DFT results

Within DFT (PBEsol), Zn4Te3S (P-43m) is found to have a unit cell volume of 210.2 Å³ and a number of formula units Z of 1.
the Ac-Al compound AcAl$_{3}$ (#194) was studied in DFT (r2SCAN), where its unit cell volume equals 195.6 Å³ and its number of formula units Z equals 2.
Within vdW-DF3-opt2, Ti$_{2}$CCl$_{2}$ MXene is found to have a unit cell volume of 76.30 Å³ and a number of formula units Z of 1.
Cs$_{2}$TiCl$_{2}$Br$_{4}$ (#139) was studied in SevenNet-0 (machine-learned potential), where its unit cell volume equals 655.2 Å³ and its number of formula units Z equals 2.